Computed values

[PET-MAD-S 1.6 (machine-learned potential)] SrAg2SiTe4 [No. 23]: unit cell volume = 488.5 Å³, number of formula units Z = 2